| crystal | space group | functional | remark | highest Γ-point phonon frequency [1/cm] |
|---|---|---|---|---|
| Ag2CuPSe4 | I-4 | PBEsol | without LO-TO splitting | 357 |
| Cu2Cr3NbS8 | C2 | r2SCAN | has imaginary modes; without LO-TO splitting | 405 |